DFT results

DFT-r2SCAN run on Ag₃LaS₃ (R3̄) finished: unit cell volume (hexagonal axes) = 963.5 Å³, number of atoms in the cell = 42
HSEsol run on buetschliite (K₂CaC₂O₆) finished: unit cell volume (hexagonal axes, Z = 3) = 443.8 Å³
DFT (LDA) run on rock salt vanadium(III) nitride finished: volume of the conventional unit cell = 66.15 Å³, number of formula units Z = 4
DFT-r2SCAN run on Zr₃Mg (Fmmm) finished: conventional cell volume (Z = 4) = 359.9 Å³
r²SCAN+U run on HfTi2O5 (C2/m) finished: volume of the unit cell = 390.7 Å³, number of formula units Z = 4
DFT-PBEsol run on TiHf₃Sr₄O₁₁ (Pm) finished: unit-cell volume (Z = 1) = 263.7 Å³, volume per atom = 13.88 Å³
DFT-PBEsol run on PbCs₂Cl₃I₃ (R3m) finished: cell volume (hexagonal axes) = 1047 Å³, number of atoms in the cell = 27
DFT-r2SCAN run on AuSr₃Ba₄ (P4/mmm) finished: unit cell volume = 424.5 Å³, number of formula units Z = 1, volume per atom = 53.06 Å³
DFT-PBEsol run on Mo₂WC₃ (P6̄m2) finished: volume of the unit cell = 61.14 Å³, number of atoms in the cell = 6
HISS run on AlAuSc (P6̄2c) finished: cell volume = 331.3 Å³, number of atoms in the cell = 18
TM run on Pt₅CdAs (P4/mmm) finished: conventional cell volume = 112.8 Å³, number of formula units Z = 1
MACE-MPA-0 (machine-learned potential) run on CuCoNb₆ (Pm3̄) finished: unit-cell volume (8 atoms) = 132.1 Å³
PET-MAD-S 1.6+D3(BJ) (machine-learned potential) run on BiLaLi₂S₄ (P2/m) finished: volume of the conventional unit cell (Z = 1) = 173.4 Å³
PW91 run on osmium(IV) sulfide (P4₂/mnm) finished: volume of the conventional unit cell = 106.7 Å³, number of formula units Z = 2
DFT-r2SCAN run on MoV (Pmmn) finished: unit cell volume = 115.1 Å³, number of formula units Z = 4
DFT-r2SCAN run on Al₂CuHo (R3̄m) finished: volume of the conventional unit cell (hexagonal axes, Z = 9) = 634.3 Å³, volume per atom = 17.62 Å³